Computed values

With MACE-MPA-0 (machine-learned potential), we obtain for Al2Ta3Ti3C4 (space group No. 156) a volume of the conventional unit cell of 153.5 Å³ and a number of formula units Z of 1.
With r2SCAN, we obtain for Cu2ZrGe2 (space group No. 69) a unit-cell volume (20 atoms) of 308.2 Å³.
Calculations on ordered Sn0.5Ge0.5 (space group No. 166) with GFN1-xTB (tight binding) yield a volume of the unit cell (hexagonal axes, 12 atoms) of 343.8 Å³.
With MACE-MPA-0 (machine-learned potential), we obtain for Ga3Zn6Au3Sr2Ba (space group No. 42) a cell volume V (60 atoms) of 1327 Å³ and a volume per atom of 22.11 Å³.